Computed values

1. junction between Al0.4375In0.5625As and In0.625Al0.3125Ga0.0625P on a (001) GaAs0.8125Sb0.1875 substrate: HSE06 with spin–orbit coupling Ec(In0.625Al0.3125Ga0.0625P) - Ec(In0.5625Al0.4375As) 0.267 eV, Ev(In0.5625Al0.4375As) - Ev(In0.625Al0.3125Ga0.0625P) 0.521 eV, computed Eg(In0.5625Al0.4375As) 1.343 eV, computed Eg(In0.625Al0.3125Ga0.0625P) 2.130 eV
2. junction between Al0.875In0.125N and AlN on a (10−10) AlN substrate: HSE06 with spin–orbit coupling Ec(AlN) - Ec(In0.125Al0.875N) 0.790 eV, computed Eg(In0.125Al0.875N) 4.607 eV, computed Eg(AlN) 5.635 eV